First-principles data

* AgV3O8 (space group P21/m, No. 11): G0W0@r2SCAN complexity factor of the holes by G0W0 2.0, hole mass by G0W0, in the lightest direction 3.61 mₑ, hole mass by G0W0, in the heaviest direction 39.1 mₑ, assured complexity factor of the holes by G0W0 1.6, assured density-of-states mass of the holes by G0W0 7.69 mₑ